First-principles data

Ti2NbC2Si in #187
functional: r2SCAN+D3(BJ)-ATM
unit cell volume: 146.4 Å³
number of atoms in the cell: 12
volume per atom: 12.20 Å³

Y2IrSi in Amm2
functional: DFT-HSE06
unit cell volume: 175.7 Å³
number of formula units Z: 2

alpha′-Ag3In
functional: LAK
conventional cell volume: 82.09 Å³
number of atoms in the cell: 4

Pb3S2Se in #15
functional: PET-OMat-S (machine-learned potential)
unit cell volume (24 atoms): 673.4 Å³

Cs3TaPo4 in I-43m
functional: DFT-r2SCAN
cell volume V (16 atoms): 828.3 Å³
volume per atom: 51.77 Å³

NaLiCaBr4 in #8
functional: DFT-r2SCAN
unit cell volume (14 atoms): 406.1 Å³

Ba2V2Ni2AsP3 in #5
functional: DFT-PBEsol
unit cell volume: 381.5 Å³
number of formula units Z: 2

SiS2 in #152
functional: r2SCAN+rVV10
cell volume V: 190.7 Å³
number of formula units Z: 3
volume per atom: 21.19 Å³